r2SCAN+rVV10 run on trigonal Pr₃SeS₂ (#164) finished: unit-cell volume = 151.0 Å³, number of atoms in the cell = 6, volume per atom = 25.16 Å³
DFT-r2SCAN run on cubic Co₄FeZr₃ (#229) finished: unit cell volume (16 atoms) = 244.0 Å³